DFT results

At the r2SCAN level, hexagonal Zr6MnIn2 (P-62m, #189) shows a conventional cell volume (9 atoms) of 194.5 Å³ and a volume per atom of 21.62 Å³.
According to r2SCAN+rVV10, orthorhombic MoZn3 (Pmm2, #25) has a conventional cell volume (4 atoms) of 57.36 Å³ and a volume per atom of 14.34 Å³.
At the PET-OMAD-S (machine-learned potential) level, MoTi7N8 (P2/m) shows a conventional cell volume (16 atoms) of 149.6 Å³.
At the HSE06+D3(BJ) level, C8H12 (C2/c) shows a conventional cell volume (Z = 4) of 668.8 Å³.
According to HSE06, rhombohedral magnesium metastannate (R3c, #161) has a conventional cell volume (hexagonal axes) of 332.1 Å³ and a number of atoms in the cell of 30.
At the PET-OMAD-S (machine-learned potential) level, tetragonal YLuTaAsO8 (I-4m2, #119) shows a conventional cell volume (24 atoms) of 330.2 Å³.
At the B3LYP level, monoclinic Li3NiCoMnO6 (C2, #5) shows a conventional cell volume of 205.4 Å³, a number of atoms in the cell of 24 and a volume per atom of 8.560 Å³.
At the rev-vdW-DF2 level, trigonal TiMo2S6 (P-31m, #162) shows a conventional cell volume of 159.8 Å³ and a number of formula units Z of 1.
According to LDA, cubic potassium hexachlorotungstate(IV) (Fm-3m, #225) has a conventional cell volume of 829.2 Å³, a number of atoms in the cell of 36 and a volume per atom of 23.03 Å³.
At the r2SCAN level, tetragonal Sc3ZrO (P4/mmm, #123) shows a conventional cell volume (5 atoms) of 94.45 Å³.
At the MACE-MPA-0 (machine-learned potential) level, AuZn2Ga2 (Ccc2) (remark: doubtful: it relaxed to a cell whose proportions differ from the given one's by over 8%) shows a conventional cell volume of 365.4 Å³, a number of atoms in the cell of 20 and a volume per atom of 18.27 Å³.
According to LDA, monoclinic ordered CsGeCl1.5Br1.5 (Cm, #8) has a conventional cell volume of 586.7 Å³ and a number of atoms in the cell of 20.